Compound, Space group, System, Method, Result, measured
FePd12Cu3, "P4/mmm, #123", -, DFT (r2SCAN), E_above_hull 20 meV/atom; cohesive energy Ec 4.18 eV per atom; density of states at the Fermi level 0.95 per eV per atom; band value of the electronic specific heat coefficient 35.7 mJ/(mol K²); mass density 11.14 g/cm^3, -
Pd7SnBi2As2, "I4/mmm, #139", -, DFT (r2SCAN), E_above_hull 34 meV/atom; cohesive energy Ec 3.89 eV per atom; density of states at the Fermi level 0.29 per eV per atom; band value of the electronic specific heat coefficient 8.3 mJ/(mol K²); mass density 9.95 g/cm^3; formation energy per atom including spin-orbit coupling -0.352 eV per atom, -
27R-SiC, "R3m, #160", -, "r2SCAN, harmonic, at constant volume", harmonic vibrational heat capacity at 298 K calculated with r2SCAN 26.4 J/(mol K), "SiC (phase not stated): heat capacity 26.6 J/(mol K) (ceramic, 298 K, direct-sintered, density 3.15 g/cm3)"
Y2CdGe2, "P4/mbm, #127", -, DFT (r2SCAN), gravimetric heat capacity (T = 300 K) 0.284 J/(g K); electronic part of the specific heat 1.0 J/(mol K), -
Ca4RhAg3, R-3m, -, DFT (r2SCAN), E_above_hull 31 meV/atom; cohesive energy Ec 3.10 eV per atom; density of states at the Fermi level 0.42 per eV per atom; band value of the electronic specific heat coefficient 7.92 mJ/(mol K²); mass density 5.17 g/cm^3, -
L11-ordered AuCu, -, -, PET-OMAD-S (machine-learned potential), entropy at 298.15 K 82.66 J/(mol K), AuCu (phase not stated): standard entropy 19.1 cal/(mol K) (298.15 K)
Rh2Ge, "Pnma, #62", -, DFT (r2SCAN), E_above_hull 0.0 meV/atom; cohesive energy Ec 5.39 eV per atom; density of states at the Fermi level 0.79 per eV per atom; band value of the electronic specific heat coefficient 5.61 mJ/(mol K²); mass density 11.08 g/cm^3, "density 11.2 g/cm³ (PbCl2 type, X-ray)"
PrCoSi, P4/nmm, -, r2SCAN+rVV10, E_above_hull 0.0 meV/atom; density of states at the Fermi level 0.31 per eV per atom; band value of the electronic specific heat coefficient 2.16 mJ/(mol K²); mass density 6.59 g/cm^3; total mag. moment w/o 4f contribution 0.00 μB per formula unit, -
MgCo6AsP3, "P-6m2, #187", -, DFT (r2SCAN), E_above_hull 90 meV/atom; cohesive energy Ec 4.33 eV per atom; density of states at the Fermi level 0.41 per eV per atom; band value of the electronic specific heat coefficient 10.6 mJ/(mol K²); mass density 7.10 g/cm^3, -
NiRh3Co4, P4mm, -, PBEsol+DMFT, Sommerfeld constant 93.20 mJ/(mol K²), -
Y2Zn12Al5, R-3m, -, DFT (r2SCAN), E_above_hull 49 meV/atom; cohesive energy Ec 2.53 eV per atom; density of states at the Fermi level 0.33 per eV per atom; band value of the electronic specific heat coefficient 14.8 mJ/(mol K²); mass density 5.96 g/cm^3, -
Nb2Ta2Co6AgIr, R3m, 1 + 1 superlattice, PBEsol+DMFT, Sommerfeld constant 62.10 mJ/(mol K²), -
ZrTi2Pt9, P4/mmm, -, DFT (r2SCAN), E_above_hull 12 meV/atom; cohesive energy Ec 6.49 eV per atom; density of states at the Fermi level 0.17 per eV per atom; band value of the electronic specific heat coefficient 4.7 mJ/(mol K²); mass density 17.37 g/cm^3; formation energy per atom including spin-orbit coupling -0.951 eV per atom, -
ScZr2Ti3CuTe2, "Amm2, #38", element: Te, "r2SCAN+rVV10, harmonic, at constant volume", harmonic vibrational heat capacity at 298 K calculated with r2SCAN 209.7 J/(mol K), -
CrCo2 (001), "Cmcm, #63", d_slab = 5.9 Å, PBEsol+DMFT, Sommerfeld constant 18.522 mJ/(mol K²), -
ε-FeO(OH), -, -, r2SCAN+U, heat capacity at constant volume (50 K) 4.4 J/(mol K); heat capacity at constant volume (100 K) 19.2 J/(mol K); heat capacity at constant volume (200 K) 46.0 J/(mol K); heat capacity at constant volume (298 K) 60.8 J/(mol K); heat capacity at constant volume (600 K) 80.0 J/(mol K); heat capacity at constant volume (1000 K) 88.4 J/(mol K), "FeO(OH) (goethite, Pnma): heat capacity 74.32 J/(mol K)"